compound & space group & measured & functional & result \\
\hline
chalcopyrite copper iron disulfide & - & density = 4.3 g/cm³ (chalcopyrite, from specific gravity) & r²SCAN & mass per unit volume 4.23 g/cm^3; E_compound − E_competing phases -82 meV atom⁻¹; cohesion energy 4.16 eV atom⁻¹ \\
technetium(VI) oxide & P4/nmm & - & r²SCAN & mass per unit volume 4.63 g/cm^3; E_compound − E_competing phases 12 meV atom⁻¹; cohesion energy 5.14 eV atom⁻¹; DOS at the Fermi level 0.25 per eV per atom \\
rubidium hexafluorophosphate & Cmc21 & - & r²SCAN & mass per unit volume 2.94 g/cm^3; E_compound − E_competing phases 14 meV atom⁻¹; cohesion energy 4.19 eV atom⁻¹ \\
BaIBr2 & C2/m & - & r²SCAN+rVV10 & mass per unit volume 4.29 g/cm^3; E_compound − E_competing phases 72 meV atom⁻¹; cohesion energy 3.51 eV atom⁻¹ \\
nickel lead bismuth sulfide (Ni3PbBiS2) & R-3m & - & r²SCAN & mass per unit volume 8.64 g/cm^3; cohesion energy 3.90 eV atom⁻¹; DOS at the Fermi level 0.306 per eV per atom \\
barium iridium arsenide (BaIrAs) & P213 & - & r²SCAN & mass per unit volume 8.94 g/cm^3; E_compound − E_competing phases -37 meV atom⁻¹; cohesion energy 4.93 eV atom⁻¹; DOS at the Fermi level 0.26 per eV per atom \\
Zr5Pb3P & P63/mcm & - & r²SCAN & mass per unit volume 9.32 g/cm^3; E_compound − E_competing phases -61 meV atom⁻¹; cohesion energy 5.20 eV atom⁻¹; DOS at the Fermi level 0.48 per eV per atom \\
Cs2Ag2GeS4 & Fddd & - & r²SCAN+rVV10 & mass per unit volume 4.42 g/cm^3; cohesion energy 3.52 eV atom⁻¹ \\